First-principles data

At the DFT (r2SCAN) level, diamond-cubic Ge (space group Fd-3m) shows a total infrared intensity of 0.00 km/mol.